We ran r²SCAN on ZrGe2 (space group Cmcm) and found that its middle principal plasma frequency normalised by the highest is 0.99, its flat-surface solar absorptance is 43 %, its light transmittance τ_v of a layer of thickness 10 nm under daylight illumination is 17 %, its quasi-static Q_LSPR (−ε_1/ε_2) at 633 nm is 0.00, its reflectance R at λ = 633 nm is 57 % and its polarised reflectance contrast ΔR at 633 nm is 6 points.